Calculated properties

At the HSE06 level, tetragonal LiCa2YO4 [I4_1/amd] shows a theoretical smallest direct gap of 5.48 eV.
According to r²SCAN+rVV10, triclinic InBS3 [P-1] has a D_calc of 3.61 g cm⁻³, a ΔE vs. competing phases of 31 meV/atom and an E_coh of 4.23 eV atom⁻¹.
At the r²SCAN+rVV10 level, Ba3(BO3)As [P63/mmc] shows a D_calc of 4.99 g cm⁻³, a ΔE vs. competing phases of -43 meV/atom and an E_coh of 5.65 eV atom⁻¹.
At the r²SCAN+rVV10 level, I-42d ZnCN2(110) deposited on R-3m NaErS2(0001) shows an ideal work of separation (W_sep) of 0.41 J m⁻², a shortest distance across the interface of 2.38 Å and an interface dipole of 1.76 eV.
According to r2SCAN, rhombohedral KTc(SO4)2 [R-3] has a net magnetic moment μ of 0.17 μ_B/atom.
According to r²SCAN+rVV10, Cmc21 Si2N2O(110) on I4/mmm Li2CN2(101) has an ideal work of separation (W_sep) of 1.81 J m⁻², a shortest distance across the interface of 1.78 Å and an interface dipole of 1.66 eV.
According to r²SCAN+U, monoclinic Na2ZnNiF6 [P2_1/c] has a theoretical smallest direct gap of 4.88 eV.
At the r2SCAN level, monoclinic HfNbCoSi2(20-1) surface [C2/m] (terminated by Hf over NbSi) shows an atom-projected moment m of the Co atoms closest to the surface of 0.89 μ_B.